DFT results

With a learned potential, harmonic, at constant volume, on a structure that the potential relaxed and DFT didn't, we obtain for LiAlSi3O8 (C2) (element: Li) a harmonic heat capacity at 298 K by a learned potential of 199 J/(mol K). With PBEsol, harmonic, we obtain for Li4UO5 (lithium uranium oxide) (I4/m) a ratio of the lowest phonon gap's upper edge to its lower (1 if there is no gap) by PBEsol of 1.04, a zero-point energy by PBEsol of 61.8 meV per atom, a vibrational entropy at 298 K by PBEsol of 194 J/(mol K) and a harmonic heat capacity at 298 K by PBEsol of 198 J/(mol K).